First-principles data

## MnF3 in C2/c, at 300 K
r2SCAN+U results
phonon thermal conductivity (κph): 4.5 W/(m·K)
lattice thermal conductivity κ_pure of isotopically pure material: 4.5 W/(m·K)
lattice thermal conductivity including grain-boundary scattering (100 nm grains): 3.9 W/(m·K)
lattice heat diffusivity: 1.6 mm²/s
volumetric heat capacity at constant volume: 2.72 MJ/(m³ K)
specific-heat-weighted anharmonic phonon linewidth in percent of frequency: 3.1

## monoclinic CoV₂O₁₀P₂ in P2₁/c, No. 14, calculated at 300 K
r2SCAN+U results
κL along a: 4.9 W/(m·K)
b-axis lattice thermal conductivity: 4.7 W/(m·K)
phonon thermal conductivity parallel to c: 3.6 W/(m·K)